First-principles data

According to r²SCAN, CaO2 (space group I4/mmm) (at 12 GPa) has a volume of 11 Å³/atom.